orthorhombic Sn₂Al₂GaRhSc₃ (Amm2)
functional: DFT (PBEsol)
volume of the conventional unit cell (Z = 2): 341.9 Å³
volume per atom: 19.00 Å³

trigonal Al₅InAsSb₅ (P3m1)
functional: PET-MAD-S 1.6 (machine-learned potential)
volume of the conventional unit cell: 352.1 Å³
number of atoms in the cell: 12
volume per atom: 29.34 Å³

trigonal Ge₂Sb₂Te₅
functional: rVV10
volume of the conventional unit cell: 284.7 Å³
number of formula units Z: 1
volume per atom: 31.63 Å³

Mn3Ni2 (P4/mmm)
functional: DFT (PBEsol)
remark: doubtful
volume of the conventional unit cell (10 atoms): 115.8 Å³